Computed values

At the HSE06 level, K2Sc2SnO6 (potassium scandium tin oxide) (C2/m) shows a computed minimum direct energy gap of 5.52 eV, a computed band gap with SOC of 5.32 eV and a computed Eg^dir (with SOC) of 5.50 eV. According to r2SCAN, Hf4NiGe (hafnium nickel germanide) (I422) has a CIE L* of 76, an a* coordinate in CIELAB color space of 7, a CIE 1976 b* coordinate of 4 and a C*ab of 8. At the r2SCAN+U+rVV10 level, Fe3Sb2O4Br4 (Cmce) shows a highest spin moment in any atom-centred sphere of 3.30 μB, an average spin splitting within 1 eV below the valence band maximum of 0.008 eV, an average spin splitting in the lowest 1 eV of unoccupied states of 0.001 eV and an energy by which the best altermagnetic configuration is favored over the best non-altermagnetic one of 0.2 meV per magnetic atom. At the r2SCAN+rVV10 level, C13H18N2O7 (P1) shows a second-order elastic constant C44 of 8.7 GPa, a second-order elastic constant C55 of 12.8 GPa, a second-order elastic constant C66 of 5.7 GPa, a second-order elastic constant C14 of -0.8 GPa, a second-order elastic constant C15 of -8.5 GPa and a second-order elastic constant C16 of 0.1 GPa. According to r2SCAN, YPt intermetallic (Cmcm) (remark: without LO-TO splitting) has a top zone-centre optical mode of 171 1/cm. At the r2SCAN+rVV10 level, SbAs2Se6 (C2/c) shows an avg. Bader vol. (Sb) of 21.1 Å^3, an avg. Bader vol. (As) of 19.1 Å^3 and an avg. Bader vol. (Se) of 28.1 Å^3. At the r2SCAN+rVV10 level, C18H16Cl2N2O2 (P-1) shows a me* (DOS) of 5.6 mₑ, a Nc at room temperature of 3.3e+20 cm⁻³, a spacing of the two lowest CBs of 0.00 eV, a hole effective mass of 8.2 mₑ, a density of states effective mass of holes of 6.9 mₑ and an effective density of states for holes at room temperature of 4.5e+20 cm⁻³. According to r2SCAN+rVV10, K2SrMgCl6 (potassium strontium magnesium chloride) (P21/c) has a b-axis electron effective mass of 0.40 mₑ, a me* at 3° from the (100) plane normal of 0.41 mₑ and an electron mass 3° off the c-axis of 0.42 mₑ.